Task: estimate the r2SCAN+U, scaled to measurement result for BaCdZnF6 (space group Cmc21) (ion: Mn2+).
Answer: r²SCAN+U emission energy Eem of Mn²⁺ 2.00 eV